Simulation summary

Within r2SCAN+rVV10, Ca3PbTe4 (Cmmm, orthorhombic) is found to have a unit-cell volume of 525.6 Å³, a number of formula units Z of 2 and a volume per atom of 32.85 Å³.

La6LuGaO (F-43m) was studied in PBEsol, where its unit-cell volume (Z = 4) equals 1020 Å³.

Sr4Sn3O10 (I4/mmm, tetragonal) was studied in rigid-ion Morse (force field), where its unit-cell volume (34 atoms) equals 480.0 Å³.

Within r2SCAN+rVV10, Pb2AlCl7 (Pmn2_1, orthorhombic) is found to have a unit-cell volume (20 atoms) of 569.6 Å³.